Calculated properties

ordered Cs0.5Rb0.5MnF5 [Pmc21, No. 26]; PBE+U; volume of the unit cell (28 atoms): 493.9 Å³
Fe4Te3Se [Imm2]; r2SCAN+rVV10; cell volume V: 382.6 Å³; number of formula units Z: 2
ScGaCu2Se4 [I-4, No. 82]; PET-OMat-S (machine-learned potential); volume of the unit cell: 378.1 Å³; number of formula units Z: 2
Nb2Si [P-3m1, No. 164]; DFT (PBEsol); volume of the conventional unit cell (Z = 1): 51.68 Å³; volume per atom: 17.23 Å³
In2Ba [Imma, No. 74]; PET-OMAD-S (machine-learned potential); unit cell volume: 375.2 Å³; number of formula units Z: 4
Hf4Pt3Pd [Pm]; r2SCAN+rVV10; unit cell volume (Z = 1): 147.2 Å³; volume per atom: 18.40 Å³
NbTa2Si2 [P4/mbm, No. 127]; r2SCAN meta-GGA; conventional cell volume: 157.2 Å³; number of atoms in the cell: 10; volume per atom: 15.72 Å³
ZnCuRu2 [P4mm, No. 99]; OFR2; conventional cell volume: 51.76 Å³; number of atoms in the cell: 4